DFT results

We ran r2SCAN on strontium gold fluoride (SrAuF6) [#2] and found that its formation energy per atom is -2.27 eV/atom. When sodium calcium neptunium sulfide (Na2Ca3NpS6) [#12] is calculated with r2SCAN, the formation energy per atom is -2.09 eV/atom.